First-principles data

Within r2SCAN meta-GGA, BiCaRb (Pnma) is found to have a unit cell volume of 478.9 Å³ and a number of formula units Z of 4.
Within r2SCAN+rVV10, LaTe3TlZn (Cmcm) is found to have a unit cell volume (24 atoms) of 809.5 Å³.
Within DFT-LDA, potassium cyanide (R3m) is found to have a unit cell volume (hexagonal axes) of 154.3 Å³ and a number of formula units Z of 3.
Cr2K3P3S12 (P2_1/c) was studied in B3LYP (remark: it relaxed far from the starting structure), where its unit cell volume (80 atoms) equals 2438 Å³.
Within vdW-DF, Mg2SiTe2Se2 (Fmm2) is found to have a unit cell volume of 910.6 Å³ and a number of atoms in the cell of 28.
Cs3O4Os (Pnma) was studied in r2SCAN meta-GGA, where its unit cell volume equals 749.8 Å³ and its number of formula units Z equals 4.
Within HSE06 hybrid DFT, Br6Fr2Pd (Fm-3m) is found to have a unit cell volume of 1365 Å³ and a number of formula units Z of 4.
Within r2SCAN+rVV10, As2SiTl2 (C2/c) is found to have a unit cell volume (Z = 4) of 517.2 Å³.
Within r2SCAN meta-GGA, Mg11NiSr (C2/m) is found to have a unit cell volume of 599.3 Å³, a number of atoms in the cell of 26 and a volume per atom of 23.05 Å³.
Within HSE06 hybrid DFT, GaAl3As2PSb (Cm) is found to have a unit cell volume (16 atoms) of 380.2 Å³.
CoGaGe (P4/nmm) was studied in PET-OMat-S (machine-learned potential), where its unit cell volume (Z = 2) equals 87.53 Å³.
O8SrThV2 (I-4m2) was studied in r2SCAN meta-GGA, where its unit cell volume equals 356.4 Å³ and its number of formula units Z equals 2.
Within r2SCAN meta-GGA, Ag3AmF7 (Cm) is found to have a unit cell volume (22 atoms) of 354.9 Å³ and a volume per atom of 16.13 Å³.
YCu2GaO4 (P-3m1) was studied in GGA-PBEsol, where its unit cell volume (Z = 1) equals 105.1 Å³.
Within MACE-MPA-0 (machine-learned potential), AsB3PSb (P3m1) is found to have a unit cell volume (Z = 1) of 87.98 Å³ and a volume per atom of 14.66 Å³.
TmRu (Pm-3m) was studied in r2SCAN meta-GGA, where its unit cell volume (Z = 1) equals 36.80 Å³.
Within HSE06 hybrid DFT, Cu3HfS4 (I-42m) is found to have a unit cell volume (16 atoms) of 315.0 Å³.
As3Ga3HgSe2Zn (Pmn2_1) was studied in r2SCAN+rVV10, where its unit cell volume (Z = 2) equals 471.4 Å³.
Ba3GeO4 (Pmn2_1) was studied in r2SCAN meta-GGA, where its unit cell volume equals 326.6 Å³ and its number of atoms in the cell equals 16.
trifluoroborane (P2_1/c) was studied in r2SCAN meta-GGA, where its unit cell volume (32 atoms) equals 438.1 Å³.
Within HSE06 hybrid DFT, CoRu3Si5W (P4mm) is found to have a unit cell volume of 121.7 Å³, a number of atoms in the cell of 10 and a volume per atom of 12.17 Å³.
Within MS2, LiLuNiPb (F-43m) is found to have a unit cell volume of 268.6 Å³, a number of atoms in the cell of 16 and a volume per atom of 16.79 Å³.
CdSSeZn (P3m1) was studied in PET-OMat-S (machine-learned potential), where its unit cell volume equals 99.51 Å³ and its number of formula units Z equals 1.
GaAl4BAs6 (P3m1) was studied in LAK, where its unit cell volume equals 265.2 Å³, its number of formula units Z equals 1 and its volume per atom equals 22.10 Å³.